First-principles data

Sn6PbGeS8 [R3, No. 146]
functional: r2SCAN+rVV10
unit-cell volume (hexagonal axes): 1245 Å³
number of atoms in the cell: 48

Zr2As [P-62m, No. 189]
functional: DFT (r2SCAN)
unit-cell volume (Z = 3): 179.0 Å³

LiC3H2N7·H2O [P-1]
functional: r2SCAN+rVV10
unit-cell volume (32 atoms): 307.5 Å³

Ga2SbBi [I-42d, No. 122]
functional: r2SCAN+rVV10
unit-cell volume: 478.6 Å³
number of formula units Z: 4
volume per atom: 29.91 Å³